DFT results

Ni1 Pd4, (001)-oriented slab, thickness ≈ 9 Å, indexed as {100} in the underlying cubic cell, Pt substituted for the outermost Pd by PBEsol+DMFT => linear specific heat coefficient γ 32.305 mJ/(mol K²)
Al1 H1 O4 Sr3 (I4/mcm, No. 140) by r2SCAN => S_vib(50 K) 15.3 J/(mol K), S_vib(100 K) 58.5 J/(mol K), S_vib(200 K) 137.7 J/(mol K), S_vib(298 K) 198.9 J/(mol K), S_vib(600 K) 331.2 J/(mol K), S_vib(1000 K) 439.2 J/(mol K)
Ca1 O2 V1 (R-3m, No. 166) by r2SCAN, quasi-harmonic to first order, at constant pressure, with the electrons' part, if any => r2SCAN isobaric heat capacity at 300 K 81.6 J/(mol K)
CoPtCu2Al4 (P4mm) by PBEsol+DMFT => linear specific heat coefficient γ 13.888 mJ/(mol K²)
SiON0.667 glass by r2SCAN+rVV10 (remark: a learned potential made the glass) => vibrational entropy at 300 K 1.41 k_B per atom, zero-point energy 108 meV/atom
Co1 Ni1 Pd2 (P4/mmm, No. 123) by r2SCAN => E above hull 55 meV/atom, E_coh per atom 4.36 eV/atom, density of states at the Fermi energy 0.95 per eV per atom, unenhanced Sommerfeld coefficient γ 8.92 mJ/(mol K²), theoretical density 10.43 g cm⁻³
Ba3 Fe2 O9 Zn1 (P-3m1, No. 164) by r2SCAN+U => E above hull 84 meV/atom, density of states at the Fermi energy 0.35 per eV per atom, unenhanced Sommerfeld coefficient γ 12.4 mJ/(mol K²), theoretical density 6.47 g cm⁻³
Fe5 Ga1 (C2/m, No. 12) by r2SCAN => E above hull 0.0 meV/atom, E_coh per atom 4.45 eV/atom, density of states at the Fermi energy 0.47 per eV per atom, unenhanced Sommerfeld coefficient γ 6.66 mJ/(mol K²), theoretical density 8.07 g cm⁻³
Hf3 N6 Ta2 Ti1 (P3m1, No. 156) by PBEsol+DMFT => linear specific heat coefficient γ 5.11 mJ/(mol K²)
Ca1 Si2 Zn1 (Cmcm, No. 63) by r2SCAN => E above hull 89 meV/atom, E_coh per atom 3.53 eV/atom, density of states at the Fermi energy 0.26 per eV per atom, unenhanced Sommerfeld coefficient γ 2.48 mJ/(mol K²), theoretical density 3.53 g cm⁻³
Ca2Pd6P (R-3m) by r2SCAN => E above hull 0.0 meV/atom, E_coh per atom 4.37 eV/atom, density of states at the Fermi energy 0.26 per eV per atom, unenhanced Sommerfeld coefficient γ 5.58 mJ/(mol K²), theoretical density 7.99 g cm⁻³
MgZrN2 (P3m1) by r2SCAN, harmonic => edge wavenumber ratio ν_high/ν_low for the first gap in the r2SCAN lattice vibration spectrum (1 in the absence of a gap) 1.14, vibrational zero-point energy at the r²SCAN level 70.7 meV/atom, S_vib(298 K, r2SCAN) 66.0 J/(mol K)
Mg1 Pt2 Sc1 (Cmmm, No. 65) by r2SCAN => E above hull 40 meV/atom, E_coh per atom 5.38 eV/atom, density of states at the Fermi energy 0.42 per eV per atom, unenhanced Sommerfeld coefficient γ 3.96 mJ/(mol K²), theoretical density 11.49 g cm⁻³, formation energy per atom including spin-orbit coupling -1.071 eV/atom
rhombohedral BiAlO3 (R3c) by PBEsol => average linear CTE at 300 K 6.509 ppm/°C, Gruneisen gamma at 300 K 0.931, Cp (300 K) 96.50 J/(mol K), entropy at 298.15 K 100.55 J/(mol K)
Ti3ZnN (Cmcm) by r2SCAN => E above hull 0.0 meV/atom, E_coh per atom 5.07 eV/atom, density of states at the Fermi energy 0.66 per eV per atom, unenhanced Sommerfeld coefficient γ 7.80 mJ/(mol K²), theoretical density 5.48 g cm⁻³
Co1 In1 Zr1 (P-62m, No. 189) by r2SCAN => E above hull 60 meV/atom, E_coh per atom 4.58 eV/atom, density of states at the Fermi energy 0.67 per eV per atom, unenhanced Sommerfeld coefficient γ 4.74 mJ/(mol K²), theoretical density 8.27 g cm⁻³
Ca1 Fe1 Ni1 Si2(100) (I-4m2, No. 119), film 7.7 angstroms in thickness by PBEsol+DMFT => linear specific heat coefficient γ 40.325 mJ/(mol K²)
cobalt disilicide (CoSi2) (I4/mcm, No. 140) by PBEsol+DMFT => linear specific heat coefficient γ 2.856 mJ/(mol K²) [observed: CoSi2 (Fm-3m): Sommerfeld coefficient 3.69 mJ/(mol K²) (low-temperature specific heat)]
amorphous Zr84Y16 oxide by r2SCAN+rVV10 (remark: a learned potential made the glass) => vibrational entropy at 300 K 2.29 k_B per atom, zero-point energy 67.0 meV/atom
Ba10 Mn1 O20 Ru4 (I4/mmm, No. 139) by r2SCAN+U => E above hull 14 meV/atom, density of states at the Fermi energy 0.32 per eV per atom, unenhanced Sommerfeld coefficient γ 25.9 mJ/(mol K²), theoretical density 6.69 g cm⁻³
Ga1 Si1 Y1 (Imma, No. 74) by r2SCAN => E above hull 27 meV/atom, E_coh per atom 4.58 eV/atom, density of states at the Fermi energy 0.22 per eV per atom, unenhanced Sommerfeld coefficient γ 1.59 mJ/(mol K²), theoretical density 5.24 g cm⁻³
Mn3Ni (P-4m2) by PBEsol+DMFT => linear specific heat coefficient γ 27.220 mJ/(mol K²)
TiV4W (F-43m) by r2SCAN => E above hull 20 meV/atom, E_coh per atom 5.24 eV/atom, density of states at the Fermi energy 1.68 per eV per atom, unenhanced Sommerfeld coefficient γ 23.70 mJ/(mol K²), theoretical density 8.44 g cm⁻³, formation energy per atom including spin-orbit coupling -0.014 eV/atom
Mg5 Pd1 (Cmmm, No. 65) by r2SCAN => E above hull 56 meV/atom, E_coh per atom 2.34 eV/atom, density of states at the Fermi energy 0.28 per eV per atom, unenhanced Sommerfeld coefficient γ 3.96 mJ/(mol K²), theoretical density 3.25 g cm⁻³
Au3 Ca2 In1 Zn4 (P-4m2, No. 115) by r2SCAN => E above hull 45 meV/atom, E_coh per atom 2.76 eV/atom, density of states at the Fermi energy 0.45 per eV per atom, unenhanced Sommerfeld coefficient γ 10.7 mJ/(mol K²), theoretical density 8.54 g cm⁻³, formation energy per atom including spin-orbit coupling -0.505 eV/atom
Br12 Cs3 Pu4 (Immm, No. 71) by r2SCAN+rVV10 => E above hull 26 meV/atom, E_coh per atom 3.76 eV/atom, density of states at the Fermi energy 0.61 per eV per atom, unenhanced Sommerfeld coefficient γ 27.4 mJ/(mol K²), theoretical density 5.08 g cm⁻³, formation energy per atom including spin-orbit coupling -1.862 eV/atom
C2 La6 N1 Se3 (C2/m, No. 12) by r2SCAN => E above hull 28 meV/atom, E_coh per atom 5.73 eV/atom, density of states at the Fermi energy 0.23 per eV per atom, unenhanced Sommerfeld coefficient γ 6.5 mJ/(mol K²), theoretical density 6.33 g cm⁻³
Mo1 Nb2 Ta1 (F-43m, No. 216) by r2SCAN => E above hull 35 meV/atom, E_coh per atom 6.68 eV/atom, density of states at the Fermi energy 1.07 per eV per atom, unenhanced Sommerfeld coefficient γ 10.12 mJ/(mol K²), theoretical density 11.12 g cm⁻³, formation energy per atom including spin-orbit coupling -0.069 eV/atom
Ni3Sb2 (Ibam) by PBEsol+DMFT => linear specific heat coefficient γ 6.765 mJ/(mol K²)
Mg2 Pd1 Sn1 (Pmmn, No. 59) by r2SCAN => E above hull 73 meV/atom, E_coh per atom 3.11 eV/atom, density of states at the Fermi energy 0.23 per eV per atom, unenhanced Sommerfeld coefficient γ 2.16 mJ/(mol K²), theoretical density 6.09 g cm⁻³, formation energy per atom including spin-orbit coupling -0.409 eV/atom
Sc4CoCu3 (P4/mmm), -3.6% biaxial strain in the (001) plane, other dimensions held by PBEsol+DMFT => linear specific heat coefficient γ 16.072 mJ/(mol K²)
Ga1 La2 Sn1 (Amm2, No. 38) by r2SCAN => E above hull 29 meV/atom, E_coh per atom 4.32 eV/atom, density of states at the Fermi energy 0.45 per eV per atom, unenhanced Sommerfeld coefficient γ 4.24 mJ/(mol K²), theoretical density 6.38 g cm⁻³, formation energy per atom including spin-orbit coupling -0.837 eV/atom